Computed values

DFT-r2SCAN run on Co2 Lu1 Zn4 (space group I4/mmm) finished: shear modulus = 63 GPa, Young's modulus = 161 GPa